Calculated properties

DFT-PBEsol gives rhombohedral Ca2AsBr (#166) (in the Ca2AsI lattice) (remark: without LO-TO splitting) a highest phonon wavenumber at q = 0 (without LO–TO splitting) of 221 cm⁻¹.
PET-MAD-S 1.6 (machine-learned potential) gives wurtzite aluminum nitride (biaxially strained by +1% in the (0001) plane, cell otherwise fixed) an E_strain of 3.139 meV per atom and an average in-plane stress (σxx + σyy)/2 (tensile > 0) of 4.725 GPa.
DFT (r2SCAN) predicts that triclinic Li2CoF4 (#2) has a crystal density of 3.60 g cm⁻³, an energy relative to competing phases of 33 meV per atom and an atomisation energy per atom of 4.37 eV per atom.
DFT-PBEsol predicts that wurtzite indium antimonide has a K0 of 43 GPa. In experiments on InSb (zincblende, F-43m), the bulk modulus is 47 GPa.
r²SCAN+rVV10 gives monoclinic Bi5CuS8 (#12) a net magnetic moment μ of 0.0 Bohr magnetons per atom.
PET-MAD-S 1.6 (machine-learned potential) predicts that orthorhombic Ru3Ir (#25) (+1.5% (010) biaxial strain) has an E_strain of 10.17 meV per atom and an average in-plane stress (σxx + σyy)/2 (tensile > 0) of 7.745 GPa.
DFT-PBE predicts that tetragonal ScAu2 (#139) has a crystal density of 12.98 g cm⁻³, an energy relative to competing phases of -121 meV per atom, an atomisation energy per atom of 4.23 eV per atom and a DOS at EF of 0.37 per eV per atom.
DFT (r2SCAN) predicts that rhombohedral Ni3Fe2GeO8 (#166) has a computed E_gap of 1.3 eV.
PET-OMAD-S (machine-learned potential) gives InBN2 (P-4m2) (+0.5% biaxial strain in the (001) plane) an E_strain of 0.555 meV per atom and an average in-plane stress (σxx + σyy)/2 (tensile > 0) of 1.780 GPa.
DFT (r2SCAN) predicts that ScTiFe4 (P63mc) has a maximum magnetic moment on an individual atom of 2.59 μ_B, a Js of 0.96 T and a magnitude of the spin polarisation P at the Fermi energy of 10 %.
PBE+D3 predicts that zincblende aluminum arsenide (+1.6% axial strain along [001] at fixed cross-section) has a lowest optical phonon frequency at Γ (imaginary shown as negative) of 344.4 cm⁻¹.
DFT-PBEsol gives cubic K4H3Br (#221) an electron effective mass m* of 0.53 m₀.
DFT-PBEsol predicts that L12 Pt3In has an electronic density of states near the Fermi level (within about 0.2 eV) of 0.750 states/eV per atom, a mean Fermi velocity ⟨vF⟩ of 3.922 10⁵ m/s, a direction-averaged Drude plasma frequency of 4.954 eV and a ρ × λ (directional average) of 9.370 10⁻¹⁶ Ω m².
DFT-PBE predicts that trigonal BeZnSeTe (#156) (-0.5% (0001) biaxial strain) has a computed lowest direct bandgap of 1.449 eV.
DFT (r2SCAN) gives orthorhombic K2SrMgI4Br2 (#36) an E_form of -1.8 eV per atom.
DFT-PBE predicts that cubic La5V2Ru3 (#199) has an E_form of -0.1 eV per atom.